GaAlPSb [#10] / PBEsol (remark: without LO-TO splitting) / highest optical phonon frequency at Γ 402 cm⁻¹
Hg4SSe3 [#115] / Stillinger-Weber (force field) (remark: without LO-TO splitting) / highest optical phonon frequency at Γ 336 cm⁻¹
potassium holmium sulfide (KHoS2) [#166] / r2SCAN+rVV10 (remark: without LO-TO splitting) / highest optical phonon frequency at Γ 283 cm⁻¹
intermetallic TiPtHg [#129] / PBEsol (remark: without LO-TO splitting) / highest optical phonon frequency at Γ 263 cm⁻¹